First-principles data

At the r²SCAN level, ThCr2Si2-type Ni$_2$PrAs$_2$ shows a width of the energy window where the principal components of Re ε differ in sign of 0.00 eV, a chroma of 11, a color coordinate L* of 74, a CIELAB a* of 6, a b* component in CIE L*a*b* color space of 9 and a smallest principal plasma frequency ħω_p of 4.17 eV.